Computed values

| compound | space group | functional | theoretical absorption onset relative to the band gap [eV] | absorption threshold for vertical transitions at α = 10 μm⁻¹ [eV] | direct absorption coefficient at 589 nm [per μm] | maximum theoretical PV efficiency for a 0.5-micrometer-thick absorber (direct absorption only) [%] |
|---|---|---|---|---|---|---|
| AgCu2ZrCl8 | P-1 | r2SCAN+rVV10 shifted to the HSE06 gap | 0.00 | 1.11 | 1.2 | 27.2 |